1. tetragonal Ba4As2O(001) deposited on tetragonal InGaP2(001) [zincblende (100)]: r2SCAN+rVV10 with HSE06 band edges valence band offset (Ba4As2O relative to InGaP2) 0.789 eV, conduction band offset (Ba4As2O relative to InGaP2) 0.141 eV
2. calcium magnesium telluride CaMgTe2 [R-3m, No. 166], at 300 K: r2SCAN+rVV10 3rd-order/2nd-order force ratio in percent for thermal displacements with classical statistics 23, percentage share of four-phonon interactions in the scattering of heat-conducting phonons 12, coherence contribution to lattice thermal conductivity in percent 4
3. Cu4Zn8In [I4/mmm]: r²SCAN distance between the nearest copper and zinc atoms 2.49 Å, distance between the nearest zinc and indium atoms 2.96 Å
4. Sr2MgAsP [Cmc21, No. 36]: r2SCAN and r2SCAN+rVV10 (remark: signs depend on the cell's orientation) r33 -1.65 pm/V, r23 1.20 pm/V, r42 0.99 pm/V, r13 0.55 pm/V, r51 0.16 pm/V
5. ZnGaAl intermetallic [I4mm, No. 107]: r²SCAN heat of formation 0.08 eV atom⁻¹
6. InAl3N3Sb [Pm, No. 6]: GGA-PBEsol average volume per atom 15.4 Å3/atom
7. CaYAgTe2Se [Cmcm, No. 63]: r2SCAN+rVV10 and r2SCAN effective LO phonon energy ħω_LO 23 meV
8. zinc beryllium sulfide ZnBeS2 [Pna21, No. 33], (110) slab, Zn termination above S, from the bulk band edges: HSE surface electron affinity 2.19 eV
9. cesium manganese oxide Cs3MnO4 [I-42m, No. 121]: HSE density ρ 4.434 g/cm3, average nearest-neighbor distance 2.184 Å, lattice parameter a 7.093 Å, unit cell dimension c 7.707 Å, mean distance d_avg of the 4 nearest atoms from the Mn site 1.692 Å
10. Cu2In3Bi intermetallic [Fmm2, No. 42]: HSE density of states within about 0.2 eV of the Fermi energy 0.352 states/eV per atom
11. nickel rhodium fluoride NiRh2F12 [P-1, No. 2]: r2SCAN+U+rVV10 (remark: without LO-TO splitting) maximum zone-center phonon frequency (no LO-TO splitting) 715 cm^-1
12. barium calcium telluride BaCa2Te3 [P-3m1, No. 164], conduction electrons: r2SCAN + SOC Seebeck coefficient S at T = 600 K and doping concentration 1e+18 cm⁻³ -579 μV K⁻¹, Seebeck coefficient S at T = 600 K and doping concentration 1e+19 cm⁻³ -382 μV K⁻¹, Seebeck coefficient S at T = 600 K and doping concentration 1e+20 cm⁻³ -193 μV K⁻¹, Seebeck coefficient S at T = 600 K and doping concentration 1e+21 cm⁻³ -56 μV K⁻¹